Computed values

TaNb2Ni2Al7 [Cm], +2% biaxial strain in the (100) plane by r²SCAN -> first-shell Al bond distance (max.) 3.046 Å, relative change in the (100) interplanar spacing -1.097 %
Al4AsSbBi2 [#10], pressure: 1 GPa by GGA-PBEsol -> first-shell Al bond distance (max.) 3.030 Å, volume change -1.490 %